PET-OMat-S (machine-learned potential) predicts that W2RuCo3 [R-3m] has a unit-cell volume (hexagonal axes, 18 atoms) of 229.9 Å³. PET-OMat-S (machine-learned potential) gives ordered FeTe0.5Se1.5 [Pm] a volume of the conventional unit cell (6 atoms) of 106.5 Å³. DFT (r2SCAN) gives Ba3ZnS4 [P21/m] a cell volume V of 456.5 Å³ and a number of formula units Z of 2. DFT (LDA) predicts that Co5Al4Pb [P4/mmm] has a cell volume (10 atoms) of 119.7 Å³. DFT (r2SCAN) gives Sr2Mn3Sb2O2 [I4/mmm] a volume of the unit cell (18 atoms) of 358.4 Å³ and a volume per atom of 19.91 Å³. r²SCAN+rVV10 predicts that KAuPSeS2 [C2/m] has a volume of the conventional unit cell of 590.2 Å³ and a number of atoms in the cell of 24. DFT-PBEsol gives Li3PS4 [I-42m] a cell volume V of 306.2 Å³ and a number of formula units Z of 2. DFT (r2SCAN) predicts that Ni2ZnGa [P4/mmm] has a conventional cell volume of 47.00 Å³ and a number of atoms in the cell of 4.